{"formula": "B1 BaO", "experiment": "smallest direct gap = 3.98 eV (NaCl type, single crystal, 2 K, direct gap at X point)", "xc": "HLE17", "theoretical min. direct gap [eV]": 3.207}
{"formula": "LaTaSe4", "sg": "Cmc2_1", "xc": "B3PW91", "theoretical min. direct gap [eV]": 0.968}
{"formula": "La4Te3SeS3", "sg": "C2", "case": "on the lattice of Y4Te3SeS3", "xc": "r²SCAN+SOC", "theoretical min. direct gap [eV]": 1.665}
{"formula": "Li3SbS4", "sg": "P-43m", "case": "+0.5% isotropic strain within the (001) plane", "xc": "HISS", "theoretical min. direct gap [eV]": 2.966}